Calculated properties

formula	space group	functional	net magnetic moment [μB per atom]
GaTeBr	P21/c	PBE	0.0
Fe2 Ni1 Ti1	F-43m	r2SCAN	1.3
H2 Sn1 Sr3	Cmcm	r2SCAN	0.0
Lu1 Zn2 Zr1	Fm-3m	r2SCAN	0.0